formula & space group & system & theory & remark & result \\
\hline
InAsSe$_{3}$ & Cmc2$_{1}$, No. 36 & Fe atom occupying an As lattice site & r²SCAN+rVV10 with HSE06 band edges & - & unpaired electron count at charge 0 5; unpaired electron count at charge -1 4 \\
CuAu-ordered CuInS$_{2}$ & - & In vacancy & r²SCAN with HSE06 band edges & further charges may be stable & unpaired electron count at charge 0 1; unpaired electron count at charge -1 0.00; unpaired electron count at charge -2 1; unpaired electron count at charge -3 0.00 \\